Computed values

crystal & symmetry & method & calculated direct band gap [eV] \\
\hline
EuGeN$_{2}$ & I-42d, tetragonal & r²SCAN & 0.67 \\